Calculated properties

## Au$_{2}$CeSi$_{2}$ (I4/mmm, #139)
PBEsol results
unit cell volume (Z = 2): 184.2 Å³

## β-MoGe2 (I4/mmm)
PET-OMAD-S (machine-learned potential) results
volume of the unit cell (6 atoms): 88.81 Å³

## O$_{6}$Pb$_{2}$TaTi (P4/mmm, #123)
SevenNet-0 (machine-learned potential) results
unit cell volume: 132.2 Å³
number of formula units Z: 1

## D019 Ir$_{3}$W
PET-OMat-S (machine-learned potential) results
conventional cell volume: 117.6 Å³
number of formula units Z: 2